Computed values

At the r2SCAN+rVV10 shifted to the HSE06 gap level, Ra2NCl (R-3m) shows a RI (long-wavelength limit) of 2.20, a high-frequency dielectric constant of 4.83, a refractive index at 589 nm of 2.37, a long-wavelength birefringence of 0.046, a Δn at 589 nm of 0.052 and a photon energy at which the direct absorption coefficient reaches 1 μm⁻¹ of 2.60 eV.
According to r2SCAN+U, TiCrYO5 (Pbam) has a one-dimensional rms displacement of Y atoms at 0 K of 0.036 Å, a one-dimensional rms displacement of Cr atoms at 0 K of 0.036 Å, a one-dimensional rms displacement of Ti atoms at 0 K of 0.037 Å and a one-dimensional rms displacement of O atoms at 0 K of 0.055 Å.
At the r2SCAN meta-GGA level, Pd3Ca2O8 (C2/m) shows a second-order elastic constant C11 of 182 GPa, a second-order elastic constant C12 of 82.6 GPa, a second-order elastic constant C13 of 93.3 GPa, a second-order elastic constant C22 of 220 GPa, a second-order elastic constant C23 of 104 GPa and a second-order elastic constant C33 of 206 GPa.
At the r2SCAN meta-GGA level, amorphous Ni50B40Ta10 (remark: a learned potential made the glass) shows a constant-volume specific heat (harmonic approximation, 100 K) of 0.181 J/(g K), a constant-volume specific heat (harmonic approximation, 150 K) of 0.261 J/(g K), a constant-volume specific heat (harmonic approximation, 200 K) of 0.317 J/(g K), a constant-volume specific heat (harmonic approximation, 250 K) of 0.357 J/(g K), a constant-volume specific heat (harmonic approximation, 300 K) of 0.385 J/(g K) and a constant-volume specific heat (harmonic approximation, 400 K) of 0.420 J/(g K).
According to r2SCAN with HSE06 band edges, N on O's site in SiO2 (Cc) (site 4a at 0.44 0.44 0.02) has a (+/0) defect level above the top of the valence band of 1.27 eV, a (+/0) defect level below the bottom of the conduction band of 6.22 eV, a (0/-) defect level above the top of the valence band of 3.79 eV and a (0/-) defect level below the bottom of the conduction band of 3.71 eV.
According to HSE06 hybrid DFT, FeVP4O14 (P1) has a high-frequency dielectric constant of 3.52, an index of refraction of 1.88, a birefringence of 0.172, a reflectance in the transparent region below the gap of 0.093 and an electronic polarizability volume of 27.9 Å³ per formula unit.
At the r2SCAN meta-GGA level, a (110) slab of Ni4Hf3As4 (Immm) (non-spin-polarized) shows a WF of 3.62 eV.
According to r2SCAN meta-GGA, Al4CuPd3 (P4/mmm) has a lightness (L*) of 73, an a* coordinate in CIELAB color space of 6, a colour coordinate b* of -1 and a chroma (C*ab) of 6.
At the r2SCAN+rVV10 level, EuI2 (Pnma) shows a Vzz(Eu) of -3.96 ×10²¹ V/m², a (Vxx − Vyy)/Vzz at the Eu site of 0.77, a Eu quadrupolar coupling magnitude of 86.4 MHz and a highest Eu NQR frequency of 23.8 MHz.
At the r2SCAN+D3(BJ) level, ZrHf4S9Te (P3m1) shows a formation energy from the elements of -1.79 eV/atom.
According to r2SCAN meta-GGA, a (100) slab of EuSi6 (Cmcm) (outermost layer EuSi6, subsurface EuSi6) has a tensile surface stress τ averaged over in-plane directions of -0.7 N/m.
According to RPA@r2SCAN, AsGaO2S (P4mm) has a formation energy from the elements of -1.11 eV/atom.
According to HSE06 hybrid DFT, Ga on As's site next to interstitial H in zinc-blende GaAs (F-43m) has an association energy (Fermi energy at the valence band edge, energy cost of separating the pair) of 0.91 eV, an association energy (Fermi energy at mid-gap, energy cost of separating the pair) of 1.60 eV, an association energy (Fermi energy at the conduction band edge, energy cost of separating the pair) of 0.76 eV and an association energy (neutral defects, energy cost of separating the pair) of 2.27 eV.
According to r2SCAN meta-GGA, a neutral vacancy on the hafnium sublattice (V_Hf) (3-fold site) in Hf4SiC2 (P21/m) (28 atoms per supercell) has an average outward displacement of the defect's nearest neighbors of 0.120 Å and a largest displacement of a host atom of 0.158 Å.
At the r2SCAN meta-GGA level, ScGe (Pnma) shows an average energy of a set of vacancies of 1.77 eV.
At the HSE06 hybrid DFT level, RuYRbH6 (F-43m) shows a lowest zone-center optical phonon frequency (negative if imaginary) of 54.88 cm^-1.
At the r2SCAN+U level, Cr4O7 (P-1) shows a net magnetization of 0.91 μB per atom.
According to r2SCAN+U and HSE06, CrBiAsO6 (C2) (remark: signs depend on the cell's orientation) has a piezoelectric strain tensor component d14 of 89.3 pC/N, a piezoelectric strain tensor component d16 of 94.0 pC/N, a piezoelectric strain tensor component d21 of 0.6 pC/N, a piezoelectric strain tensor component d22 of 2.9 pC/N, a piezoelectric strain tensor component d23 of 1.3 pC/N and a piezoelectric strain tensor component d25 of -1.1 pC/N.
At the HSE06 hybrid DFT level, a (10-10) slab of 6H-ZnS (P63mc) (outermost layer a half-occupied layer of ZnS, subsurface ZnS, from the bulk band edges) shows a VBM depth below vacuum of 6.84 eV. In experiments on ZnS (phase not stated), the surface ionisation energy is 7.6 eV.
According to r2SCAN meta-GGA, yttrium on the zirconium site complexed with nitrogen on the oxygen site (Y_Zr–N_O) in zircon-type ZrSiO4 has a lowest energy found at a separation of 4.06 Å relative to the nearest-neighbor pair (charge state -2) of -0.44 eV, a lowest energy found at a separation of 4.25 Å relative to the nearest-neighbor pair (charge state -2) of -0.40 eV, a lowest energy found at a separation of 4.37 Å relative to the nearest-neighbor pair (charge state -2) of -0.46 eV, a lowest energy found at a separation of 4.55 Å relative to the nearest-neighbor pair (charge state -2) of -0.32 eV and a lowest energy found at a separation of 4.91 Å relative to the nearest-neighbor pair (charge state -2) of -0.41 eV.
According to r2SCAN meta-GGA, ZnBaCsF6 (Imma) has a hull distance of 31 meV/atom, a cohesive energy per atom of 4.00 eV/atom and a mass density of 4.41 g/cm³.
According to r2SCAN meta-GGA, TlTi2C (R-3m) has a mass density of 8.49 g/cm³, an energy relative to competing phases of 21 meV/atom, a cohesive energy per atom of 5.43 eV/atom and a total density of states (TDOS) at EF of 0.35 per eV per atom. As measured, TlTi2C (P63/mmc) has a density of 8.63 g/cm³ (theoretical density from lattice parameters).
At the DFT (PBEsol) level, LaGa2Sb (P4/mmm) shows a B0 of 65 GPa.
According to r2SCAN meta-GGA, Zr3HfC2Se2 (P3m1) has a modulus of rigidity of 113 GPa, a Young's modulus (Y) of 274 GPa, a Poisson's ratio of 0.22, a mass density of 8.06 g/cm³, a bulk modulus −V(∂P/∂V) of 161 GPa and an A^U of 0.07.